DFT results

cubic MgZn3S4 (P-43m, No. 215), nitrogen replacing sulfur
functional: r2SCAN with HSE06 band edges
number of unpaired electrons per defect of charge +2: 1
number of unpaired electrons per defect of charge +1: 0.00
number of unpaired electrons per defect of charge 0: 1
number of unpaired electrons per defect of charge -1: 0.00

tetragonal Al2SbAs (P-4m2, No. 115), holes
functional: r2SCAN with spin–orbit coupling
remark: The undoped crystal's own electrons and holes change the coefficient by 10 μV/K or more up to 10¹⁸ per cm³ at 900 K, and the second set's often at heavier doping and lower temperature too. Those values hang on the gap, and on giving electrons and holes the same relaxation time. r2SCAN usually makes a gap too narrow. HSE06 gives these bands a gap of 1.14 eV
peak τ-scaled power factor σS²/τ at 300 K: 6.8 ×10¹⁰ W/(m K² s)
peak τ-scaled power factor σS²/τ at 600 K: 26 ×10¹⁰ W/(m K² s)
peak τ-scaled power factor σS²/τ at 900 K: 58 ×10¹⁰ W/(m K² s)

tetragonal YPt2B2C (I4/mmm, No. 139)
functional: r²SCAN
unscreened intraband plasma energy: 5.24 eV
minimum unscreened plasma energy over polarizations: 5.08 eV
lowest plasmon excitation energy: 18.40 eV
absorptance averaged over the solar spectrum in the opaque limit: 51 %
visible light transmittance of a 10 nm film: 38 %
hyperbolic bandwidth: 0.00 eV

Zr0.6Hf0.4O1.22N0.52–GaN interface
functional: r²SCAN
remark: a learned potential made the glass
insulator mass density ρ: 7.056 g/cm³
electronic dielectric constant of the gate insulator: 5.523

tetragonal La5Au4In (P4/mmm, No. 123)
functional: r²SCAN
DOS at the Fermi level (SOC included): 0.70 per eV per atom

NaY(SeO3)2 (Pna21)
functional: r²SCAN
largest principal value of the r2SCAN BTE lattice thermal conductivity tensor at 300 K: 1.70 W/(m·K)

LiInSiF6 (P312)
functional: r2SCAN shifted to the HSE06 gap
direct absorption edge (α = 1 μm⁻¹): 5.07 eV
theoretical energy difference ΔE (absorption onset minus band gap): 0.20 eV
direct absorption edge (α = 10 μm⁻¹): 5.09 eV
linear absorption coefficient (direct transitions, 589 nm): 0.00 per μm
η_max of an ideal 0.5 μm thick solar cell (direct transitions only): 0.0 %

monoclinic Na7Co2O6 (C2/c, No. 15)
functional: r2SCAN+D4
remark: in its own antiferromagnetic order
magnetic moment per atom: 0.00 Bohr magnetons per atom

monoclinic GdMoO4Cl (C2/m, No. 12)
functional: r²SCAN
Weiss constant θ: -0.43 K

orthorhombic LaCrC2 (Amm2, No. 38), under an applied pressure of 2 GPa
functional: PBEsol
length of lattice vector a: 4.053 Å
b: 4.634 Å
cell length c: 5.935 Å
mass per unit volume: 6.403 g/cm³
average nearest-neighbor distance: 1.870 Å
shortest center-to-vertex distance in the C coordination polyhedron: 1.440 Å

monoclinic Sr2PbSnO6 (P21/c, No. 14)
functional: r²SCAN
m*_DOS (electrons): 0.50 m_0
N_c at 300 K: 9e+18 cm^-3
gap to the next-higher conduction band: 2.03 eV
m_h*: 2.6 m_0
effective hole mass for density of states calculations: 4.0 m_0
N_V (300 K): 2e+20 cm^-3

BaAsSi (P-6m2)
functional: PET-OMat-S (machine-learned potential)
lowest Γ-point phonon frequency excluding acoustic modes (imaginary reported as negative): 91.89 cm-1

triclinic Mn3CrP6Te2O24 (P1, No. 1)
functional: r2SCAN+U
P–O nearest-neighbor distance: 1.49 Å
Mn–O nearest-neighbor distance: 1.89 Å
Te–O nearest-neighbor distance: 1.90 Å
Cr–O nearest-neighbor distance: 1.92 Å

tetragonal LaTaSn (P4/nmm, No. 129), 119Sn Mössbauer parameters
functional: r²SCAN
δ(Sn) relative to CaSnO3 or SnO2: 1.73 mm/s
tin quadrupole splitting Δ: 0.07 mm/s
principal EFG component V_zz at the Sn site: -0.83 ×10²¹ V/m²
η_Q(Sn): 0.00

orthorhombic MgIrCu (Imma, No. 74)
functional: r²SCAN
volume per atom: 15.0 Å^3/atom

crystalline VC–HfO2 interface, with 2 O/nm² at the interface
functional: r²SCAN
remark: a learned potential made the glass; this method failed its lab check
effective metal work function: 5.228 eV

La2YMgO (P4/mmm)
functional: r2SCAN+rVV10
unscreened intraband plasma energy: 3.99 eV
lowest plasmon excitation energy: 7.88 eV
plasmonic quality factor −ε_1/ε_2 at 633 nm: 0.34
absorptance averaged over the solar spectrum in the opaque limit: 40 %
visible light transmittance of a 10 nm film: 27 %
hyperbolic bandwidth: 0.00 eV

monolayer WS2 on ZrSiSe
functional: r2SCAN+rVV10
work per unit area to rigidly separate the interface: 0.291 J m-2
out-of-plane spacing between the 2D layer and the electrode: 3.40 Å
contact work function: 4.91 eV
vacuum-level shift ΔE_vac upon sheet adsorption: 0.0661 eV

monoclinic Ba2Sr6In (Pm, No. 6)
functional: r²SCAN
Sr–In nearest-neighbor distance: 3.39 Å
Ba–Sr nearest-neighbor distance: 4.12 Å
minimum Sr–Sr interatomic distance: 4.18 Å

monoclinic CaZnIrO5 (C2/c, No. 15)
functional: r²SCAN
Zn–O nearest-neighbor distance: 1.89 Å
Ir–O nearest-neighbor distance: 1.91 Å
Ca–O nearest-neighbor distance: 2.33 Å

sulvanite Cu3NbTe4 (P-43m), Te vacancy, in the growth that favours it most
functional: r2SCAN+rVV10 with HSE06 band edges
defect formation energy E^f for a mid-gap Fermi level: 3.34 eV

W5Pt3 (Cmmm), (221) surface
functional: RPBE
remark: on (221), nearest to W, at a higher saddle than the lowest, with the bond at 1.15 Å
N2 dissociation TS energy (RPBE): -0.252 eV

Co2FeAl (Fm-3m)
functional: r²SCAN
frequency-pressure slope of the highest phonon mode: 2.8 cm-1/GPa
−d ln ω_max/d ln V: 1.58
lowest mode Grüneisen constant from 50 cm-1 upwards: 1.58
incompressibility: 203 GPa

rhombohedral Y8PtSe4S3 (R-3m, No. 166)
functional: r²SCAN
E_f: -2.05 eV atom⁻¹

tetragonal LaRuIrP2 (I-4m2, No. 119)
functional: vdW-DF2
volume per atom: 19.8 Å^3/atom

trigonal Ba3P2S8 (P-3m1, No. 164), (0001) slab, terminated by Ba over 3 S
functional: r2SCAN+rVV10
direction-averaged surface stress (tensile positive): 0.4 N/m

triclinic FeCrF5 (P-1, No. 2)
functional: r2SCAN+U
site-resolved magnetic moment (Fe): 3.40 μ_B

Heusler Rh2MnGe (Fm-3m)
functional: r²SCAN
E_f: -0.59 eV atom⁻¹

Ni2CoSn (F-43m)
functional: MS1
electronic density of states near the Fermi level (within about 0.2 eV): 0.714 states/eV per atom
average v_F: 4.783 10⁵ m/s
spin polarization near E_F: -39.95 %
highest spin moment of any atom: 1.651 μ_B

monoclinic Rb4NaLiB2P4 (Cm, No. 8), in the K4NaLiB2P4 lattice
functional: HSE06
theoretical energy band gap: 2.47 eV

MgZnS2 (P-4m2), S on Zn's site, in the growth that favours it most
functional: r2SCAN with HSE06 band edges
formation energy at the VBM for charge state +3: 1.23 eV
formation energy at the VBM for charge state +2: 0.88 eV
formation energy at the VBM for charge state +1: 1.28 eV
formation energy at the VBM for charge state 0: 2.18 eV
formation energy at the VBM for charge state -1: 4.37 eV
formation energy at the VBM for charge state -2: 6.65 eV

hexagonal Ni2Ge (P63/mmc, No. 194)
functional: r²SCAN
CIELAB lightness L*: 74
CIELAB a*: -2
CIE b*: 10
CIELAB chroma: 10